{"formula": "TiGeSi2O8", "sg": "C2", "xc": "PBEsol+U", "unit cell volume (Z = 2) [Å³]": 340.7}
{"formula": "MgCdZnSe3", "sg": "#160", "xc": "GGA-PBEsol", "unit cell volume (hexagonal axes) [Å³]": 459.0, "number of atoms in the cell": 18}
{"formula": "CdHgZn2S4", "sg": "#6", "xc": "GGA-PBEsol", "cell volume [Å³]": 175.7, "number of formula units Z": 1, "volume per atom [Å³]": 21.96}
{"formula": "LaPt4ZnGa2", "sg": "#166", "xc": "GGA-PBEsol", "volume of the unit cell (hexagonal axes) [Å³]": 416.2, "number of formula units Z": 3, "volume per atom [Å³]": 17.34}
{"formula": "Al2PAs", "sg": "R3m", "xc": "PBE+D4", "unit cell volume (hexagonal axes) [Å³]": 258.2, "number of atoms in the cell": 12}
{"formula": "PbIn15O24", "sg": "#3", "xc": "HSE", "conventional cell volume (80 atoms) [Å³]": 1058}
{"formula": "chalcopyrite CuInS2", "sg": "#122", "xc": "BEEF-vdW", "unit cell volume (16 atoms) [Å³]": 356.9}
{"formula": "AgGa3As2Se2", "sg": "P-4m2", "xc": "GGA-PBEsol", "unit-cell volume (Z = 1) [Å³]": 188.6}
{"formula": "Sr2Fe2OS2Cl2", "sg": "#139", "xc": "HSE", "unit-cell volume [Å³]": 353.2, "number of formula units Z": 2}
{"formula": "VPtTe4", "sg": "#164", "xc": "BEEF-vdW", "unit-cell volume (Z = 1) [Å³]": 164.6}
{"formula": "Sn4Ge7Si", "sg": "P3m1", "xc": "DFT-LDA", "cell volume V (Z = 1) [Å³]": 306.0, "volume per atom [Å³]": 25.50}
{"formula": "SrAl2O4", "sg": "Fd-3m", "xc": "MACE-MPA-0 (machine-learned potential)", "unit cell volume [Å³]": 667.4, "number of formula units Z": 8}